| Compound | Symmetry | Case | Functional | Result |
|---|---|---|---|---|
| LaOs₂In₂B | P4/mmm, no. 123 | - | r2SCAN | formation energy -0.29 eV per atom |
| NaBiF6 | R-3 | - | r2SCAN shifted to the HSE06 gap | refractive index at long wavelengths 1.48; electronic permittivity 2.19; refractive index at 589 nm 1.50; birefringence at long wavelengths 0.002; birefringence at 589 nm 0.002; Abbe number 42 |
| Ca2WO5 | C2 | - | r2SCAN | nearest neighbours (W–O) 1.79 Å; nearest neighbours (Ca–O) 2.26 Å |
| Fm-3m LiBr(100) on P63mc BeO(10-10) | - | - | r2SCAN+rVV10 with HSE06 band edges | valence offset (film less substrate) 1.86 eV; conduction offset (film less substrate) -1.60 eV |
| C₅H₅Cs | Pnma, no. 62 | - | r2SCAN+rVV10 | field gradient Vzz (Cs) -8.93 ×10²¹ V/m²; field gradient's asymmetry (Cs) 0.11; quadrupole coupling size (Cs) 0.741 MHz; highest NQR line (Cs) 0.159 MHz |
| YPuCl₆ | C2, no. 5 | - | r2SCAN+rVV10 | energy above hull 66 meV/atom; cohesive energy 4.53 eV/atom; density 3.67 g/cm³; formation energy with spin-orbit coupling -2.531 eV/atom |
| ilmenite ZnSnO₃ | - | - | r2SCAN | electron density of states mass 0.23 m_e; effective density of conduction states at 300 K 2.7e+18 per cm³; distance to the next conduction band 3.98 eV; hole mass 3.5 m_e; hole density of states mass 12 m_e; effective density of valence states at 300 K 1.1e+21 per cm³ |
| (130)-oriented ZrS₃ surface | Cmcm, no. 63 | top layer S, then S and ZrS, from the bulk band edges | HSE06 | surface ionization energy 6.29 eV |
| Sc₄IrCu₃ | I4/mmm, no. 139 | I4/mmm ordered phase, 50% dissimilar pairs | PET-MAD-S 1.6 (machine-learned potential) | bulk modulus 95 GPa |
| PdPt14Ga | Amm2 | - | r2SCAN | quadrupole coupling size (Ga) 5.00 MHz; highest NQR line (Ga) 2.70 MHz |
| Pd₁₄InTe | P4/mmm, no. 123 | - | PBEsol+DMFT at 600 K with a fixed double counting | magnetic ions' share of the states at the poorer edge of the gap by DMFT, taken as 0 if there is no gap or a wide band sets it 0.00 % |
| Cd₃Hg₂Se₂Te₃ | R3m, no. 160 | - | r2SCAN | lowest optical phonon at the zone centre (negative if imaginary) 16.42 cm⁻¹ |
| AlVO4 | F-43m | +2% biaxial strain in the (001) plane | r2SCAN-L | energy relative to the unstrained cell 3.183 meV/atom; mean in-plane stress, positive in tension 1.471 GPa |
| Ca₃RuN₃ | Cmcm, no. 63 | - | r2SCAN | mean spins with what they induce (Ru) 0.82 μB |
| W3TeO12 | P1 | - | r2SCAN | electron density of states mass 0.67 m_e; effective density of conduction states at 300 K 1.4e+19 per cm³; distance to the next conduction band 0.60 eV; hole mass 3.3 m_e; hole density of states mass 4.8 m_e; effective density of valence states at 300 K 2.6e+20 per cm³ |
| Cs2SnP2 | Ibam | - | HSE06 | theoretical least direct gap 2.42 eV; theoretical band gap with spin-orbit coupling 2.09 eV; theoretical least direct gap with spin-orbit coupling 2.42 eV |
| Na₈UO₆ | R3̄, no. 148 | temp. 300 K | r2SCAN+rVV10 | frequency below which heat is carried in 100 nm grains (50%) 48 cm-1; frequency below which heat is carried in 100 nm grains (90%) 156 cm-1 |
| Ag₆Au₅In | Immm, no. 71 | - | r2SCAN | theoretical band gap with spin-orbit coupling 0.00 eV |
| Ti₂CN | Cmc2₁, no. 36 | - | PBEsol | formation energy -0.89 eV per atom |
| EuBi(PO₄)₂ | I4̄m2, no. 119 | - | r2SCAN | energy above hull 17 meV/atom; cohesive energy 5.34 eV/atom; density 5.93 g/cm³; formation energy with spin-orbit coupling -2.469 eV/atom |
| Na11Zr24N36 | P-31m | - | r2SCAN | density 5.24 g/cm³; energy above competing phases 30 meV/atom; cohesive energy 6.09 eV/atom; states at Fermi level 0.21 per eV per atom |
| LaRu4P12 | Im-3 | - | optB86b-vdW | isotropic shear modulus 102 GPa; isotropic Young's modulus 255 GPa; isotropic Poisson's ratio 0.246; elastic constant C11 302 GPa; elastic constant C12 100 GPa; elastic constant C13 100 GPa |
| Pd₈GeSb₂ | Immm, no. 71 | - | r2SCAN | states at the Fermi level per eV per atom of its element (Pd 4d) 0.23; states at the Fermi level per eV per atom of its element (Ge 4s) 0.053; states at the Fermi level per eV per atom of its element (Ge 4p) 0.41; states at the Fermi level per eV per atom of its element (Sb 5s) 0.053; states at the Fermi level per eV per atom of its element (Sb 5p) 0.36 |
| La₂AgAlSe₅ | Cmc2₁, no. 36 | - | HSE06 | theoretical band gap 1.86 eV |